Computed values

RbCdSbBr5Cl [P1] / optB88-vdW (remark: doubtful: it includes the strain energy of another functional's geometry) / energy of mixing from RbCdSbCl6 and RbCdSbBr6 in the P312 structure: -1.580 meV/atom